Simulation summary

We ran r2SCAN+rVV10 with HSE06 band edges on R-3m RbLaO2(10-14) on P42/mnm TiO2(110) and found that its valence band step from TiO2 to RbLaO2 is 0.584 eV and its conduction band step from TiO2 to RbLaO2 is 1.95 eV.